Calculated properties

Task: estimate the a dielectric-dependent hybrid with spin–orbit coupling result for the interface of β-Al0.25In0.25Ga1.5O3 with β-AlxIn1−xGaO3 (x = 0.5) on a (−201) β-In0.5Ga1.5O3 substrate (remark: this method failed a lab check: barrier for holes).
Answer: hole barrier from the first layer into the second -0.215 eV

Task: estimate the a dielectric-dependent hybrid with spin–orbit coupling result for the interface of β-Al0.25In0.5Ga1.25O3 with β-AlInxGa1−xO3 (x = 0.25) on a (010) β-Ga2O3 substrate (remark: this method failed a lab check: barrier for holes).
Answer: hole barrier from the first layer into the second 0.189 eV

Task: estimate the a dielectric-dependent hybrid with spin–orbit coupling result for the interface of lead zirconate with BaZrxGe1−xO3 (x = 0.5) on a (001) BaZr0.5Ge0.5O3 substrate.
Answer: hole barrier from the first layer into the second 1.066 eV, computed first layer's gap 3.438 eV and computed second layer's gap 5.997 eV

Q: What does a dielectric-dependent hybrid with spin–orbit coupling give for NaTaO3/YScO3 on AgTaO3(001)?
A: The hole barrier from the first layer into the second is -0.262 eV, the computed first layer's gap is 4.349 eV and the computed second layer's gap is 6.766 eV.